DFT results

Compound  Space group  Functional  Maximum thickness-shear-mode (TSM) coupling coefficient k² [%]  Largest effective transverse piezoelectric coefficient of a clamped film [C/m2]  Energy harvesting figure of merit in the optimum orientation [GPa]
triclinic BaDyFe₄O₇  P1  r²SCAN+U and HSE06  16.4  1.95  19.2
tetragonal MgZn₂MnS₄  I4̄2m  r²SCAN and HSE06  1.8  0.21  0.68
monoclinic Cd₂Si₂AsP₃  C2  r²SCAN  0.5  0.18  0.3
trigonal BaGeIrO₆  P312  r²SCAN and HSE06  1.3  0.48  1.6
triclinic BaPd(IO₃)₄  P1  r²SCAN  19.6  0.67  5.4
cubic Bi₁₃O₂₀  I23  r²SCAN and HSE06  4.8  1.09  2.2
cubic ReTeS  F4̄3m  r²SCAN  0.1  0.07  0.03
tetragonal MgAl₂Te₄  I4̄  r²SCAN+rVV10 and r²SCAN  0.8  0.13  0.22
tetragonal LaYZn₂As₂O₂  P4mm  r²SCAN  19.1  1.37  7.7